{"formula": "Ti3Rh4Al8", "sg": "Fm-3m, cubic", "xc": "r2SCAN meta-GGA", "energy above hull [meV/atom]": 22, "cohesive energy [eV/atom]": 5.14, "states at Fermi level [per eV per atom]": 0.35, "unenhanced Sommerfeld coefficient [mJ/(mol K²)]": 12.3, "density [g/cm³]": 5.79}
{"formula": "NiP", "sg": "Cmc2_1, orthorhombic", "xc": "r2SCAN meta-GGA", "energy above hull [meV/atom]": 45, "cohesive energy [eV/atom]": 4.46, "states at Fermi level [per eV per atom]": 0.37, "unenhanced Sommerfeld coefficient [mJ/(mol K²)]": 1.76, "density [g/cm³]": 6.08}
{"formula": "Mg2IrSi2", "sg": "C2/m, monoclinic", "xc": "r2SCAN meta-GGA", "energy above hull [meV/atom]": 22, "cohesive energy [eV/atom]": 4.47, "states at Fermi level [per eV per atom]": 0.26, "unenhanced Sommerfeld coefficient [mJ/(mol K²)]": 3.05, "density [g/cm³]": 5.88, "formation energy with spin-orbit coupling [eV/atom]": -0.483}
{"formula": "Co2Al", "sg": "Cmmm", "case": "(100) surface, 4.0 Å film", "xc": "PBEsol+DMFT", "electronic heat capacity coefficient γ [mJ/(mol K²)]": 54.00}
{"formula": "HfPd2Zn3", "sg": "P4mm, tetragonal", "xc": "r2SCAN meta-GGA", "energy above hull [meV/atom]": 86, "cohesive energy [eV/atom]": 3.59, "states at Fermi level [per eV per atom]": 0.44, "unenhanced Sommerfeld coefficient [mJ/(mol K²)]": 6.18, "density [g/cm³]": 10.6, "formation energy with spin-orbit coupling [eV/atom]": -0.431}
{"formula": "La6NiIr2Pt", "sg": "R3, rhombohedral", "xc": "r2SCAN meta-GGA", "energy above hull [meV/atom]": 55, "cohesive energy [eV/atom]": 5.48, "states at Fermi level [per eV per atom]": 0.71, "unenhanced Sommerfeld coefficient [mJ/(mol K²)]": 16.8, "density [g/cm³]": 8.16, "formation energy with spin-orbit coupling [eV/atom]": -0.637}
{"formula": "Ti3AsO2", "sg": "P-3m1, trigonal", "xc": "PBEsol+DMFT", "electronic heat capacity coefficient γ [mJ/(mol K²)]": 19.110}
{"formula": "Ca2YHfP4", "sg": "P2/m, monoclinic", "xc": "r2SCAN meta-GGA", "energy above hull [meV/atom]": 85, "cohesive energy [eV/atom]": 4.96, "states at Fermi level [per eV per atom]": 0.33, "unenhanced Sommerfeld coefficient [mJ/(mol K²)]": 6.32, "density [g/cm³]": 4.37, "formation energy with spin-orbit coupling [eV/atom]": -1.430}
{"formula": "K2SnNbO6", "sg": "Fm-3m, cubic", "xc": "PET-OMAD-S (machine-learned potential)", "lowest optical phonon at the zone centre (negative if imaginary) [cm⁻¹]": 131.2, "mean linear thermal expansion coefficient at 300 K [10⁻⁶/K]": 6.878, "mean Grüneisen parameter at 300 K": 1.169, "heat capacity at constant pressure at 300 K [J/(mol K)]": 211.4, "entropy at 298.15 K [J/(mol K)]": 236.0}
{"formula": "BaSrAg2P2", "sg": "P-3m1", "xc": "r2SCAN+rVV10", "vibrational entropy (50 K) [J/(mol K)]": 32.4, "vibrational entropy (100 K) [J/(mol K)]": 92.4, "vibrational entropy (200 K) [J/(mol K)]": 178.2, "vibrational entropy (298 K) [J/(mol K)]": 234.0, "vibrational entropy (600 K) [J/(mol K)]": 336.0, "vibrational entropy (1000 K) [J/(mol K)]": 411.6}
{"formula": "Co8NiIr", "sg": "P3m1, trigonal", "xc": "PBEsol+DMFT", "electronic heat capacity coefficient γ [mJ/(mol K²)]": 150.4}
{"formula": "InCrTe3", "sg": "P2_1/m, monoclinic", "xc": "r2SCAN+rVV10", "energy above hull [meV/atom]": 66, "cohesive energy [eV/atom]": 3.15, "states at Fermi level [per eV per atom]": 0.16, "unenhanced Sommerfeld coefficient [mJ/(mol K²)]": 1.90, "density [g/cm³]": 6.26, "formation energy with spin-orbit coupling [eV/atom]": -0.367}